First-principles data

Q: What does SevenNet-l3i5 (machine-learned potential) give for the Nb-W-Mo compound NbW6Mo (#123)?
A: The conventional cell volume is 131.4 Å³, the number of formula units Z is 1 and the volume per atom is 16.42 Å³.

Q: What does r²SCAN+U give for the thallium nickel platinum oxide Tl2NiPtO6 (#146)?
A: The unit-cell volume (hexagonal axes, Z = 3) is 356.1 Å³.

Task: estimate the GGA-PBEsol result for the chromium carbide CrC (#63).
Answer: volume of the conventional unit cell 63.00 Å³ and number of formula units Z 4

Q: What does GGA-PBEsol give for RbNaCdF6 (P312)?
A: The unit-cell volume (Z = 1) is 171.4 Å³.

Q: What does HSE give for Pb3MgGeTe5 (R3m)?
A: The volume of the conventional unit cell (hexagonal axes, Z = 3) is 935.6 Å³ and the volume per atom is 31.19 Å³.

Task: estimate the r²SCAN result for Ru3Ge2 (Pnma).
Answer: cell volume V 304.2 Å³ and number of atoms in the cell 20

Task: estimate the PET-MAD-S 1.6 (machine-learned potential) result for the Mg-Y compound Mg5Y (#155).
Answer: cell volume V (hexagonal axes, 18 atoms) 448.6 Å³ and volume per atom 24.92 Å³

Task: estimate the MS2 result for the cadmium indium sulfide CdIn2S4 (#227).
Answer: cell volume V 1292 Å³ and number of formula units Z 8

Q: What does r²SCAN give for the Ti-Mn-Co-Sn compound TiMnCoSn (#216)?
A: The unit cell volume is 218.5 Å³ and the number of atoms in the cell is 16.

Task: estimate the r²SCAN result for the lithium nitride LiN3 (#12).
Answer: volume of the conventional unit cell (Z = 2) 85.44 Å³ and volume per atom 10.68 Å³

Task: estimate the r²SCAN result for Ti4(CN2)N4 (#71).
Answer: unit cell volume 249.0 Å³ and number of atoms in the cell 22

Task: estimate the r²SCAN+U+rVV10 result for V3BrCl2F6 (#12).
Answer: unit cell volume (Z = 4) 826.6 Å³